tetragonal AlGe2TaO6 [P4/mmm] / CHGNet 0.3.0 (machine-learned potential) / volume of the conventional unit cell (10 atoms) 117.6 Å³
tetragonal Rb3HI2 [P4/mmm] / LDA / volume of the conventional unit cell (6 atoms) 262.9 Å³
Co3TiO5 [C2] / r2SCAN+U / volume of the conventional unit cell (36 atoms) 371.9 Å³
zinc-blende GaAs [F-43m] / PBEsol / volume of the conventional unit cell (Z = 4) 181.2 Å³